Simulation summary

Sc$_{2}$AuGa (space group P4/mmm); r2SCAN meta-GGA; bulk modulus B$_{0}$: 97 GPa
Zr$_{3}$C$_{2}$Si (space group P6$_{3}$/mmc); DFT (PBEsol); bulk modulus B$_{0}$: 179 GPa